Calculated properties

crystal & symmetry & theory & cell volume per atom [Å3/atom] \\
\hline
Mg₂InC & Cm & r2SCAN & 19.3 \\
Ga₄BAs₅ & R3m & PBEsol & 20.8 \\